Formula & Space group & Functional & Remark & Magnitude of the spin polarisation P at the Fermi energy [%] & Energy by which FM order is favored over the best competing order [meV per magnetic atom] \\
\hline
GdIr3B2 & P6/mmm & r2SCAN meta-GGA & the magnetic order is undecided & 14 & 2 \\